| compound | symmetry | theory | remark | magnetic moment [μB per formula unit] |
|---|---|---|---|---|
| rhombohedral Bi1 Se2 | R-3m, #166 | r2SCAN+D4 | - | 0.00 |
| trigonal Al2 Ge2 Te5 | P-3m1, #164 | r2SCAN+rVV10 | - | 0.00 |
| hexagonal Al3 Ge2 Lu3 Pt1 | P-62m, #189 | r²SCAN | - | 0.00 |
| rhombohedral K1 O2 Rh1 | R-3m, #166 | r2SCAN+rVV10 | - | 0.00 |
| perovskite MnVO3 | - | r2SCAN+U | - | 0.00 |
| orthorhombic Co6 Mo1 Nb1 | Pmm2, #25 | r²SCAN | - | 0.00 |
| orthorhombic Ba2 Mn2 O5 | Cmcm, #63 | r2SCAN+U | - | 0.00 |
| tetragonal Cs2 Li2 Te4 Ti1 | P4_2/mcm, #132 | PBE | - | 0.00 |
| Ga2SnBr6 | R3 | HSE06+D3 | - | 0.00 |
| triclinic Ba2 Cu2 F12 Nb1 | P-1, #2 | r2SCAN+U | the magnetic order is undecided | 1.00 |
| orthorhombic Al1 Ir1 Mn4 | Amm2, #38 | r²SCAN | - | 0.00 |
| tetragonal In1 Mg2 | I4_1/amd, #141 | r²SCAN | - | 0.00 |
| orthorhombic Cd1 O5 Ti2 | Cmcm, #63 | HSE06 | - | 0.00 |
| MnPt7 | Fm-3m | r2SCAN+rVV10 | - | 0.00 |
| Rh3InPbS2 | R-3m | r²SCAN | - | 0.00 |
| trigonal Co2 Ga3 | P-3m1, #164 | r²SCAN | the magnetic order is undecided | 1.33 |
| cubic O8 Si3 Zn2 | P4_332, #212 | r²SCAN | - | 0.00 |
| trigonal Bi1 Cu3 Li4 S14 Sb6 | P3, #143 | r²SCAN | - | 0.00 |
| triclinic Na1 O8 Tb1 W2 | P1, #1 | r²SCAN | 4f moments left out | 0.00 |
| Lu2BiO2 | I4/mmm | r²SCAN | - | 0.00 |
| NaIn2PaTe4 | P2/m | r2SCAN+rVV10 | - | 0.00 |
| monoclinic Ba3 N28 Si16 Y2 Zr2 | Cm, #8 | r²SCAN | - | 0.00 |
| orthorhombic B2 Ir1 Os1 | Pmm2, #25 | r²SCAN | - | 0.00 |
| Ni2FeSbO6 | R3 | HSE06 | - | 0.00 |